Compound	Space group	System	Method	ΔE_f of the defect at midgap under optimal growth conditions for its formation [eV]
B24SbAs23	P31m	interstitial H	the study of a defect (r²SCAN+rVV10, against HSE06's band edges)	2.57